{"compound": "Cd2SnGeP4", "space_group": "I-4", "system": "Ge-on-Sn antisite defect (GeSn), growth conditions most conducive to defect formation", "method": "r²SCAN with HSE06 band edges", "formation energy for EF in the middle of the band gap [eV]": 0.06}
{"compound": "Sr(OH)2 (strontium dihydroxide)", "space_group": "Pnma", "system": "Na substitutional on Sr (NaSr)", "method": "HSE", "remark": "further charges may be stable", "(-/0) charge transition level above the VBM [eV]": 0.79, "(-/0) charge transition level below the CBM [eV]": 5.13}
{"compound": "Ag2CuPS4", "space_group": "I-4", "method": "r²SCAN", "remark": "signs depend on the cell's orientation", "piezoelectric stress coefficient e14 [C/m2]": 0.59, "piezoelectric stress coefficient e15 [C/m2]": -0.14, "piezoelectric stress coefficient e31 [C/m2]": -0.01, "piezoelectric stress coefficient e36 [C/m2]": 0.22}
{"compound": "CrWO3", "space_group": "P21/c", "system": "temp. 600 K", "method": "r²SCAN+U", "upper cut-off frequency enclosing 50% of the integrated spectral thermal conductivity κ(ω) for 100 nm grains [cm⁻¹]": 73, "upper cut-off frequency enclosing 90% of the integrated spectral thermal conductivity κ(ω) for 100 nm grains [cm⁻¹]": 153}
{"compound": "SrMgCu2Si2", "space_group": "P-3m1", "system": "at the lattice parameters of SrMgPt2Si2", "method": "BLYP+SOC", "density of electronic states g(E) within roughly 0.2 eV on either side of the Fermi level [states/eV per atom]": 0.441}
{"compound": "LaScTe3", "space_group": "Pnma", "method": "r²SCAN+rVV10", "La-projected mean phonon frequency [cm⁻¹]": 92, "Sc-projected mean phonon frequency [cm⁻¹]": 187, "Te-projected mean phonon frequency [cm⁻¹]": 97}
{"compound": "Na3Fe(SO4)3", "space_group": "R-3", "method": "HSE", "calculated bandgap [eV]": 3.52}
{"compound": "MnIrCuGa", "space_group": "F-43m", "method": "r²SCAN", "optical reflectivity R at 450 nm [%]": 52, "optical reflectivity R at 550 nm [%]": 50, "optical reflectivity R at 633 nm [%]": 53, "optical reflectivity R at 650 nm [%]": 54}
{"compound": "SrTa4O11", "space_group": "P6322", "method": "r²SCAN", "remark": "signs depend on the cell's orientation", "purely electronic Pockels coefficient r41 [pm/V]": 0.00}
{"compound": "Zn4TeSe3", "space_group": "R3m", "method": "r²SCAN+rVV10", "C11 [GPa]": 108, "C12 [GPa]": 43.3, "C13 [GPa]": 37.0, "C33 [GPa]": 116, "C44 [GPa]": 24.5, "C14 [GPa]": 10.1}
{"compound": "Nb3V3Pt2", "space_group": "R32", "method": "r²SCAN", "first-neighbor distance r(Nb–V) [Å]": 2.50, "first-neighbor distance r(Nb–Pt) [Å]": 2.76}
{"compound": "CsNa2Y2(BO3)(PO4)2", "space_group": "Cmcm", "method": "r²SCAN", "energy separation between the two highest valence bands [eV]": 0.00}
{"compound": "CoGaGe", "space_group": "P4/nmm", "method": "r²SCAN", "averaged Co self-IFC [N/m]": 140, "averaged Ga self-IFC [N/m]": 126, "averaged Ge self-IFC [N/m]": 152}
{"compound": "Sr3Co(CN)3", "space_group": "P63/m", "method": "strained cells' stresses (r²SCAN)", "longitudinal elastic constant cl (input to AMSET) [GPa]": 104}
{"compound": "RaGa2SiSe6", "space_group": "P1", "method": "r²SCAN+rVV10", "first-neighbor distance r(Si–Se) [Å]": 2.27, "first-neighbor distance r(Ga–Se) [Å]": 2.37, "first-neighbor distance r(Ra–Se) [Å]": 3.59}
{"compound": "BaDyFe4O7", "space_group": "P1", "method": "r²SCAN+U", "average electron effective mass [m₀]": 7.70}
{"compound": "C4H10N2O2", "space_group": "Pnma", "method": "r²SCAN+rVV10 shifted to the HSE06 gap", "optical absorption edge at 1 μm⁻¹ (direct transitions only) [eV]": 6.42, "calculated onset energy in excess of the band gap Eg [eV]": 0.30, "optical absorption edge at 10 μm⁻¹ (direct transitions only) [eV]": 6.78, "direct absorption coefficient at 589 nm [per μm]": 0.00, "ideal PCE at 0.5 μm absorber thickness (direct transitions only) [%]": 0.0}
{"compound": "Tl2SCl4Br2", "space_group": "I4/mmm", "method": "r²SCAN", "ΔHf [eV per atom]": -0.64}
{"compound": "MgGaF5", "space_group": "Immm", "method": "r²SCAN", "incompressibility [GPa]": 102}
{"compound": "GdZnSbO", "space_group": "P4/nmm", "method": "r²SCAN shifted to the HSE06 gap", "calculated onset energy in excess of the band gap Eg [eV]": 0.80, "optical absorption edge at 10 μm⁻¹ (direct transitions only) [eV]": 2.74, "direct absorption coefficient at 589 nm [per μm]": 7.3, "ideal PCE at 0.5 μm absorber thickness (direct transitions only) [%]": 14.3}
{"compound": "SrMgAu2Ge2", "space_group": "P-3m1", "method": "r²SCAN", "C11 [GPa]": 157, "C12 [GPa]": 65.2, "C13 [GPa]": 41.6, "C33 [GPa]": 83.8, "C44 [GPa]": 26.2, "C14 [GPa]": 8.3}
{"compound": "ZnIn2Cl4", "space_group": "P21/m", "method": "r²SCAN+rVV10", "energy above the convex hull [meV atom⁻¹]": 7, "E_coh [eV per atom]": 2.93, "ρ_calc [g/cm³]": 3.76}
{"compound": "Cs2Ga2As2O", "space_group": "C2/m", "method": "SevenNet-l3i5 (machine-learned potential)", "minimum optical phonon frequency ω_min at the Γ point (imaginary modes negative) [cm⁻¹]": 40.56}
{"compound": "CuScW2O8", "space_group": "P-1", "method": "r²SCAN + spin-orbit coupling", "remark": "The undoped crystal's own electrons and holes change the coefficient by 10 μV/K or more up to 10¹⁹ per cm³ at 900 K, and the second set's often at heavier doping and lower temperature too. Those values, of which some even have their sign reversed, hang on the gap, and on giving electrons and holes the same relaxation time. r2SCAN usually makes a gap too narrow. HSE06 gives these bands a gap of 2.08 eV", "intrinsic thermopower at 600 K with a scattering rate proportional to the density of states [μV/K]": -236, "intrinsic thermopower at 900 K with a scattering rate proportional to the density of states [μV/K]": -230}
{"compound": "I-42d CuInTe2(110) on F-43m AlSb(110)", "method": "HSE", "valence band discontinuity ΔEv (positive if higher in CuInTe2) [eV]": 0.01}
{"compound": "Sr4NiO6", "space_group": "R-3c", "method": "r²SCAN+U", "incompressibility [GPa]": 102}
{"compound": "Ag2In8Ga", "space_group": "C2/m", "method": "r²SCAN", "incompressibility [GPa]": 46}
{"compound": "Cu2Al2SO3", "space_group": "Cm", "method": "r²SCAN", "mean atomic volume [A^3/atom]": 11.2}
{"compound": "Cu2PdGeO5", "space_group": "P-1", "method": "r²SCAN", "calculated bandgap [eV]": 0.85}
{"compound": "VRhIr6", "space_group": "P4/mmm", "method": "r²SCAN", "ε2^inter(3 eV)": 23, "ε2^inter(5 eV)": 7.5}
{"compound": "BiMgFeO5", "space_group": "P21/c", "method": "r²SCAN+U", "electric field gradient Vzz at Bi [×10²¹ V/m²]": -20.2, "ηQ(Bi)": 0.73, "magnitude of e²qQ/h at the Bi site [MHz]": 206, "maximum bismuth nuclear quadrupole resonance (NQR) frequency [MHz]": 32.9, "electric field gradient Vzz at Mg [×10²¹ V/m²]": 0.99, "ηQ(Mg)": 0.67}
{"compound": "La2Cu3ZnSn4", "space_group": "P-4m2", "system": "-0.75% biaxial strain in the (001) plane", "method": "r²SCAN", "density of electronic states g(E) within roughly 0.2 eV on either side of the Fermi level [states/eV per atom]": 0.322, "E_strained − E_unstrained [meV atom⁻¹]": 1.091, "⟨σ∥⟩ (tension positive) [GPa]": -0.843}